According to r2SCAN meta-GGA, CuPd₃Sr₄ (Pmm2, orthorhombic) has a bare plasma frequency ω_pl of 3.51 eV, a r.m.s. Fermi speed of 6.05 ×10⁵ m/s, a resistivity–mean free path product (ρλ) of 25.2 ×10⁻¹⁶ Ω m², a minimum plasma frequency of 3.15 eV, a maximum plasma frequency of 4.02 eV and a resistivity–mean free path product along the best axis of 21.1 ×10⁻¹⁶ Ω m².
At the r2SCAN meta-GGA level, Al₅LiY₆ (Cmmm, orthorhombic) shows a density of states at the Fermi level of 0.40 per eV per atom.
At the r2SCAN meta-GGA level, BeLa₃S₇V (P6₃, hexagonal) (calculated at 300 K) shows an intragranular κ_lat along the a axis (grain size 100 nm) of 0.96 W/(m·K), a lattice contribution to the thermal conductivity along b within one grain of size 100 nm of 0.96 W/(m·K) and a κ_L along c in a single 100 nm grain of 1.9 W/(m·K).
According to r2SCAN meta-GGA, the (101) surface plane of Al₈Cu₄Th (I4/mmm, tetragonal) has a γ_surf of 1.21 J/m².
According to r2SCAN meta-GGA, Fe₂Ge₂Sc (I4/mmm, tetragonal) has a shear modulus of elasticity of 53.4 GPa, an E of 140 GPa, a Poisson's ratio σ of 0.31, a ρ_calc of 6.46 g/cm³, a bulk modulus B of 120 GPa and an A_U of 0.83.
At the G0W0@r²SCAN level, CaCd₂Pd (Pnma, orthorhombic) shows an excited-electron lifetime at 2 eV from one-shot GW of 7.0 fs, a mean free path for inelastic scattering of 2 eV electrons at the G0W0 level of 2.7 nm, a mean free path for inelastic scattering of 5 eV electrons at the G0W0 level of 0.4 nm, a τ_h at 2 eV (G₀W₀) of 7.8 fs and a G0W0 hole inelastic mean free path at 2 eV of 2.7 nm.
At the r2SCAN meta-GGA level, cervantite (diantimony tetroxide) shows a shear modulus of elasticity of 72.6 GPa, an E of 178 GPa, a Poisson's ratio σ of 0.22, a ρ_calc of 6.53 g/cm³, a bulk modulus B of 106 GPa and an A_U of 0.35. As measured, SbO2 (Pna21) has a density of 6.64 g/cm³ (cervantite, synthetic) and a bulk modulus of 143 GPa (α).
According to r²SCAN shifted to the HSE06 gap, Ba₂Cu₂InO₇Y (P4/mmm, tetragonal) has an ordinary index n_o at 589 nm (E ⊥ c) of 2.56 and an index of refraction along c at a wavelength of 589 nm of 2.07.
At the r²SCAN+U level, CrDyO₆Te (P-31c, trigonal) shows a one-dimensional rms displacement of Dy atoms at 0 K of 0.031 Å, a one-dimensional rms displacement of Cr atoms at 0 K of 0.036 Å, a one-dimensional rms displacement of Te atoms at 0 K of 0.028 Å and a one-dimensional rms displacement of O atoms at 0 K of 0.053 Å.
At the B3LYP level, MoVTe4 (P-6m2) (-4.5% uniaxial strain along [1-100]) (remark: doubtful) shows a computed E_gap of 1.07 eV.
At the GW (G0W0@r²SCAN) level, Se2S (C2) shows a computed E_gap of 2.24 eV.
According to r2SCAN meta-GGA, CoGe₂La₃ (Pnma, orthorhombic) has a magnetization M of 0.01 μB/atom.
According to r2SCAN meta-GGA, InNd₂Ni₂ (P4/mbm, tetragonal) has a (ρλ)_max (worst transport axis) of 19.3 ×10⁻¹⁶ Ω m².
According to HSE06 hybrid DFT, Ac₂FeNaO₆ (Fm-3m, cubic) (remark: not the ground state) has a maximum site-projected spin moment of 2.742 μB.
According to r2SCAN meta-GGA, C₃Ga₃Hf₂Ta₄ (C2/c, monoclinic) has a (ρλ)_max (worst transport axis) of 37.0 ×10⁻¹⁶ Ω m².
At the r²SCAN+rVV10 level, melt-quenched amorphous germanium-tellurium-selenium (33 at.% Ge, 39 at.% Te and 28 at.% Se) (remark: a learned potential made the glass) shows a high-frequency relative permittivity (ε_∞) of 11.7 and a static dielectric constant of 19.5.